Tl2Ca2USe6 (C2/m) by r²SCAN+rVV10 => principal EFG component Vzz at the U site 2.93 ×10²¹ V/m², η of the EFG at U 0.48
V/InGaAs2(001) interface by r²SCAN with HSE06 band edges (remark: this method failed a lab check: a barrier's change between two contacts on one III–V crystal; this method failed a lab check: a barrier's change between two nitrides or other such compounds on Si or Ge) => electron injection barrier 0.0252 eV, hole injection barrier 0.494 eV
HfN6NbTi4 (P4/mmm, No. 123) by DFT-PBEsol => wavenumber of the lowest-lying optical phonon at the Brillouin zone centre (negative if imaginary) 92.96 1/cm
Mn4Ni(100) surface (I4/m, No. 87) by DFT-r2SCAN => surface formation energy 1.75 J/m^2
Br2H12Sr7 (P-6, No. 174) by DFT-r2SCAN => piezoelectric stress coefficient e33 maximized over crystal orientation 0.12 C/m2, largest longitudinal piezoelectric charge coefficient 2.3 pC/N, maximum shear piezoelectric response d_shear 4.6 pC/N, abs(dh) 0.0 pC/N, largest longitudinal open-circuit electric field per unit uniaxial stress 26.9 mV m/N, largest squared thickness coupling factor 0.2 %
CsMoO6V (P3, No. 143) by DFT-HSE06 => calculated min. direct gap 4.33 eV, calculated Eg (with SOC) 4.25 eV
C6H7N3OS (P21/c, No. 14) by DFT (LDA) => calculated lowest direct bandgap 2.452 eV
AsSe3Sn (R3m, No. 160), two-dimensional structure, 2-layer stack by r²SCAN+D3(BJ) => cleavage energy 0.37 J/m^2
Cl4FeH4N (I41/a, No. 88) by r²SCAN+U+rVV10 => conduction-band effective mass 38.00 m₀
Li4Cu2SbAsS8 (Cm), (010) surface by DFT-r2SCAN => surface formation energy 0.31 J/m^2
NaCl-type HoSe by DFT-r2SCAN => distance between the nearest holmium and selenium atoms 2.85 Å
MoNi4Rh (F-43m, No. 216) by DFT-r2SCAN => principal EFG component Vzz at the Mo site 0.00 ×10²¹ V/m², principal EFG component Vzz at the Ni site -1.19 ×10²¹ V/m², η of the EFG at Ni 0.00, unsigned quadrupole coupling constant (QCC) of Ni 4.64 MHz, highest ν_NQR(Ni) 2.32 MHz, principal EFG component Vzz at the Rh site 0.00 ×10²¹ V/m²
NbSV2 (Cmcm, No. 63) by DFT-r2SCAN => reflectance at 450 nm 54 %, reflectance at 550 nm 57 %, reflectance at 633 nm 58 %, reflectance at 650 nm 58 %
CuMoO4 (P-1, No. 2), 300 K by DFT-r2SCAN => a-axis phonon thermal conductivity κph 3.8 W m-1 K-1, lattice thermal conductivity along the b axis 6.5 W m-1 K-1, lattice thermal conductivity along [001] 5.4 W m-1 K-1
InGaSb2 covered by Hf0.8Sc0.2O1.9 by DFT-r2SCAN (remark: a learned potential made the glass; this method failed its lab check) => dielectric layer mass density 7.743 g cm⁻³, ε∞ of the gate dielectric 3.948
InAs/In0.25Al0.75As0.75Sb0.25 on a (001) InAs0.625P0.375 substrate by HSE06 + SOC => barrier height for electrons going from InAs to In0.25Al0.75As0.75Sb0.25 1.02 eV, barrier height for holes going from InAs to In0.25Al0.75As0.75Sb0.25 0.0523 eV, calculated band gap Eg of InAs 0.312 eV, calculated band gap Eg of In0.25Al0.75As0.75Sb0.25 1.38 eV
Se6SnTiZr (P3m1, No. 156) by PBEsol+DMFT => largest long-lived d-shell local moment in the paramagnetic state 0.000 μ_B, maximum instantaneous local moment of a d shell 1.439 μ_B
B8HgTi5 (R-3m, No. 166) by DFT-r2SCAN => mean atomic volume 10.0 Å³/atom
PdCrO2 (R-3m) by DFT-r2SCAN => binding energy per atom relative to free atoms 5.01 eV per atom
Mn2S4Y (P-1, No. 2) by DFT-r2SCAN => convex hull distance ΔE_hull 76 meV per atom, energy of cohesion 4.63 eV per atom, calculated density 3.57 g cm⁻³
AlRhRuZr (F-43m, No. 216) by DFT-r2SCAN => lightness in the CIE L*a*b* color space 73, CIELAB a* (+ red, − green) 9, CIE 1976 b* coordinate 5, colour coordinate C* (CIELAB) 11
H4HfPu (P4/mmm, No. 123) by DFT-HSE06 => calculated bandgap 0.00 eV
CPZr2 (P63/mmc, No. 194) by DFT-r2SCAN => Fermi-level DOS projected onto Zr 4d orbitals (per eV per Zr atom) 0.66, Fermi-level DOS projected onto C 2p orbitals (per eV per C atom) 0.11, Fermi-level DOS projected onto P 3p orbitals (per eV per P atom) 0.19
Hf3Zn8Zr (P3m1, No. 156) by DFT-r2SCAN => bulk resistivity times mean free path along the axis where the product is largest 22.4 ×10⁻¹⁶ Ω m², degree of transport spin polarisation -5 %
Al8Ga3 (C2/m, No. 12) by DFT-r2SCAN => unscreened Drude plasma frequency ħω_p 11.14 eV, smallest principal value of unscreened ħω_p 10.86 eV, ħω of the lowest plasmon 15.17 eV, −ε′/ε″ (633 nm) 2.1, total solar absorptance of an opaque surface 9 %, light transmittance τv of a 10 nm layer 7 %
CGeZr2 (R3m, No. 160), lattice parameters set to Ti2GeC values by r²SCAN+SOC => near-Fermi-level density of states (DOS, window half-width ≈ 0.2 eV) 0.364 states/eV per atom, ⟨vF⟩ 5.656 10⁵ m/s
CoK2Se2 (Ibam, No. 72), 300 K by r²SCAN+rVV10 => lattice thermal conductivity κL 1.3 W m-1 K-1, monoisotopic lattice thermal conductivity 1.3 W m-1 K-1, lattice thermal conductivity at a grain size of 100 nm 1.0 W m-1 K-1, thermal diffusivity due to phonons 0.94 mm²/s, volumetric heat capacity at constant volume 1.42 MJ/(m³ K), heat-capacity-weighted anharmonic phonon linewidth as a percentage of frequency 2.8
Au3Ca2In4 (Pnma, No. 62) by DFT-r2SCAN => shear modulus 22.2 GPa, modulus of elasticity in tension 59.9 GPa, Poisson's ratio σ 0.35, calculated density 8.90 g cm⁻³, K 67.5 GPa, universal anisotropic index 0.40
CaMo6S8 (R-3) by DFT-r2SCAN => Eliashberg coupling constant λ 1.85, proportion of the total e-ph coupling strength λ carried by the three lowest-lying branches 16 %, superconducting transition temperature 24 K, anisotropic Tc 24 K, McMillan Tc 21 K, superconducting transition temperature from the Allen–Dynes formula 24 K [observed: superconducting temperature = 8 K (Chevrel phase)]
PtS2 (P-3m1, No. 164), interstitial Zn by the study of a defect (r²SCAN+rVV10, against HSE06's band edges) => defect formation enthalpy at mid-gap EF under the growth conditions most favourable to the defect 2.57 eV, interstitial E_f at EF = Eg/2 (elemental chemical potential) 0.91 eV
Rb4Fe2S5 (P-1), (001) surface, ending in S over Rb, from the bulk band edges by DFT-HSE06 => conduction band minimum below the vacuum level 1.88 eV
Ir2MgO6 (P42/mnm, No. 136) by DFT-r2SCAN => wavelength of the dip in reflectivity 600 nm, R_min at the reflectivity dip 20 %